Calculated properties

AuPd2In (P4/mmm) by PBEsol -> bulk modulus 168 GPa